Computed values

Sb3S4 (Pnma); r2SCAN+rVV10; E_f -0.25 eV per atom
Y2Ni3Si5 (Ibam); r2SCAN; E_f -0.81 eV per atom
VOCl (Pmmn), atomically thin sheet, 2-layer; LDA; electronic DOS in a window of about ±0.2 eV centered on the Fermi energy 0.987 states/eV per atom; spin polarization ratio near the Fermi energy 100 %; highest spin moment of any atom 1.495 μ_B
CdNp2F11 (Ibam); r2SCAN+U; mean Cd Bader volume 13.7 Å³; mean Np Bader volume 15.4 Å³; mean F Bader volume 15.2 Å³